{"compound": "SbS", "space_group": "P-3m1", "method": "HSE06 hybrid DFT", "theoretical band gap E_g [eV]": 0.00}
{"compound": "Rb2SrPaTe4", "space_group": "P2/m", "method": "HSE06 hybrid DFT", "theoretical band gap E_g [eV]": 2.08}